GaAuPt6 (P4/mmm) was studied in r2SCAN, where its reflectance (450 nm) equals 58 %, its reflectance (550 nm) equals 64 %, its reflectance (633 nm) equals 64 % and its reflectance (650 nm) equals 64 %. Within r2SCAN, Ir7Mn4Ge6 (Im-3m) is found to have a reflectance (450 nm) of 49 %, a reflectance (550 nm) of 50 %, a reflectance (633 nm) of 46 % and a reflectance (650 nm) of 45 %.